Calculated properties

r²SCAN gives rhombohedral SrCu2Ga (space group R-3m) a logarithmic moment ω_log of the Eliashberg spectral function at the r2SCAN level of 10.2 meV, a r2SCAN London penetration depth λ_L in the clean limit of 41 nm, a ξ_0 (clean limit, r2SCAN) of 1794 nm and a λ_ep⟨(ħω)²⟩ with the r²SCAN functional of 70 meV².